We ran DFT-r2SCAN on tetragonal SrPd2As2 (P4/mmm, #123) and found that its total spin moment is 0.00 μB per formula unit.
When tetragonal RhCo2Al3 (P4/mmm, #123) is calculated with DFT-PBEsol, the total magnetic moment is 0.17 μB per formula unit.
When rhombohedral Ti4CNH2 (R-3m, #166) is calculated with DFT-r2SCAN, the magnetic moment is 0.00 μB/formula unit.
We ran DFT-r2SCAN on hexagonal rubidium cadmium trifluoride (P63mc, #186) and found that its total magnetic moment is 0.00 μB per formula unit.
When monoclinic LaVI5O16 (P21/c, #14) is calculated with BEEF-vdW, the net magnetic moment is 1.00 μB/formula unit.
When beta-digallium triselenide is calculated with DFT-PBE, the total magnetic moment per formula unit is 0.00 μB.
We ran DFT-r2SCAN on tetragonal ErScNi (I41/amd, #141) (remark: 4f moments left out) and found that its total magnetic moment is 0.00 μB/formula unit.
When As2TeS2 (P21/c) is calculated with r2SCAN+rVV10, the net magnetic moment per f.u. is 0.00 μB.
We ran DFT-PBEsol on monoclinic Mn2Pd6Ag (C2/m, #12) (remark: not the ground state) and found that its total spin moment is 9.35 μB per formula unit.
We ran DFT-r2SCAN on tetragonal LaRhGe3 (I4mm, #107) and found that its total spin moment per formula unit is 0.00 μB.
When orthorhombic TiMn2Fe4Ga6 (Immm, #71) is calculated with DFT-r2SCAN, the net magnetic moment per f.u. is 12.94 μB.
We ran DFT-r2SCAN on cubic KTlCl2 (Fm-3m, #225) and found that its total magnetic moment is 0.00 μB per formula unit.
We ran DFT-r2SCAN on rhombohedral NiRhGaGe (R3, #146) and found that its magnetic moment is 0.00 μB per formula unit.
We ran DFT-r2SCAN on orthorhombic PaU2B3N3 (Cmcm, #63) and found that its magnetic moment per formula unit is 0.00 μB.
We ran r2SCAN+U on rhombohedral Cs2KWF6 (R-3m, #166) and found that its magnetic moment is 3.0 μB/formula unit.
When tetragonal CsRu2P2 (I4/mmm, #139) is calculated with DFT-PBE, the net magnetic moment is 0.00 μB/formula unit.
We ran SCAN on trigonal Li2NiO2 (P-3m1, #164) (remark: other calculations of this phase find no net moment) and found that its net magnetic moment is 2.0 μB per formula unit.
We ran r2SCAN+rVV10 on monoclinic Cs3LaI4Br2 (P21/c, #14) and found that its net moment is 0.00 μB/formula unit.
We ran DFT-PBE on tetragonal W2NiAl5 (P4/mmm, #123) and found that its magnetic moment is 0.22 μB/formula unit.
When monoclinic SiPN3 (P21, #4) is calculated with DFT-r2SCAN, the total magnetic moment is 0.00 μB/formula unit.
When tetragonal Co5Pd10B (I4, #79) is calculated with DFT-r2SCAN, the magnetic moment is 12.60 μB per formula unit.
We ran HSE06+D3 on monoclinic In2CrTe4 (C2/m, #12) (remark: the magnetic order is undecided) and found that its total spin moment is 0.00 μB per formula unit.
We ran DFT-r2SCAN on orthorhombic Y3B (Pmma, #51) (remark: the magnetic order is undecided) and found that its total spin moment per formula unit is 1.45 μB.
We ran r2SCAN+rVV10 on rock-salt HgTe (Fm-3m) and found that its total magnetic moment is 0.00 μB/formula unit.
We ran PBE0 on VCl3 (R-3) (remark: not the ground state) and found that its magnetic moment is 0.11 μB per formula unit.
When monoclinic Sr5MnN5 (C2/m, #12) is calculated with DFT-r2SCAN, the net magnetic moment per f.u. is 0.00 μB.
When rhombohedral Li4Mg3Hg2 (R3, #146) is calculated with DFT-r2SCAN, the magnetic moment per formula unit is 0.00 μB.
When Ag16In8Al8Se31S (P1) is calculated with HSEsol, the total spin moment per formula unit is 0.00 μB.
We ran DFT-HSE06 on Pt2SnO6 (C2/m) and found that its net magnetic moment per f.u. is 0.00 μB.
When orthorhombic Y3Re (Pnma, #62) is calculated with DFT-r2SCAN, the net moment per formula unit is 0.15 μB.
We ran r2SCAN+rVV10 on hexagonal LaRhSe (P63/mmc, #194) and found that its total spin moment per formula unit is 0.00 μB.
We ran DFT-r2SCAN on orthorhombic Be3NiO5 (Cmc21, #36) and found that its net magnetic moment is 0.00 μB per formula unit.